Calculated properties

AgCuCdSiS4 (space group I-4); r2SCAN with spin–orbit coupling (remark: The undoped crystal's own electrons and holes change the coefficient by 10 μV/K or more up to 10¹⁸ per cm³ at 900 K, and the second set's often at heavier doping and lower temperature too. Those values hang on the gap, and on giving electrons and holes the same relaxation time. r2SCAN usually makes a gap too narrow. HSE06 gives these bands a gap of 2.10 eV); intrinsic σ/τ at 900 K: 0.0045 ×10¹⁸ per Ω m s
MgHF (space group Pmn21); r²SCAN; electron effective mass along [100]: 0.50 m_e; me*[010]: 0.51 m_e; electron effective mass me* along the c direction: 1.1 m_e
triclinic CaGe2O5, fluorine on the oxygen site (F_O), site 2i at 0.07 0.93 0.25; r2SCAN with HSE06 band edges (remark: further charges may be stable); number of unpaired spins in charge state +1: 0.00; number of unpaired spins in charge state 0: 1
K2Pd2US4 (space group C2/m); r²SCAN; orbital-resolved DOS at EF for Pd 4d (eV⁻¹ per Pd atom): 0.33; orbital-resolved DOS at EF for U 6d (eV⁻¹ per U atom): 0.060; orbital-resolved DOS at EF for U 5f (eV⁻¹ per U atom): 0.39; orbital-resolved DOS at EF for S 3p (eV⁻¹ per S atom): 0.12
SbBr2Cl9 (space group P-1); r2SCAN+rVV10; enthalpy of formation: -0.51 eV per atom
In2Ga3P3Bi2 (space group R3m); r²SCAN (remark: without LO-TO splitting); highest optical phonon frequency at Γ: 350 cm-1
non-crystalline Si0.54Al0.3B0.16O0.81N0.64; r2SCAN with HSE06's shift (remark: a learned potential made the glass); calculated Tauc bandgap Eg: 5.17 eV; optical constant n at 633 nm: 1.756
Cs3BiO3 (space group P213); G0W0@r2SCAN; calculated lowest direct QP bandgap (G0W0, before subtracting the exciton binding energy): 5.17 eV